Calculated properties

LDA run on CaNiSi3 [I4mm] finished: density of states within about 0.2 eV of the Fermi level = 0.288 states/eV per atom
HSE12+SOC run on LaPdZnGa2 [I-4m2] finished: density of states within about 0.2 eV of the Fermi level = 0.453 states/eV per atom
r2SCAN+D3(BJ)+SOC run on Y3ZnCu2 [P4/mmm] finished: density of states within about 0.2 eV of the Fermi level = 0.612 states/eV per atom
r2SCAN run on TiInCl6 [R-3] finished: density of states within about 0.2 eV of the Fermi level = 0.395 states/eV per atom, shear modulus (Hill average) = 21.62 GPa, Young's modulus (Hill average) = 51.84 GPa, elastic constant C11 = 50.78 GPa, elastic constant C12 = 7.37 GPa, elastic constant C13 = 21.00 GPa
r2SCAN+SOC run on YHg2Al2 [I4/mmm], on the lattice of YAu2Al2 finished: density of states within about 0.2 eV of the Fermi level = 0.205 states/eV per atom
HSE06 run on SrAu2Cu [R-3m] finished: density of states within about 0.2 eV of the Fermi level = 0.226 states/eV per atom, mean Fermi velocity = 9.537 10⁵ m/s
LAK run on TiAu4 [I4/m], +3% uniaxial strain along [110] finished: density of states within about 0.2 eV of the Fermi level = 0.554 states/eV per atom
r2SCAN run on MgScCu2 [Fm-3m], (1 1 0) surface plane, 8.9 Å film finished: density of states within about 0.2 eV of the Fermi level = 0.693 states/eV per atom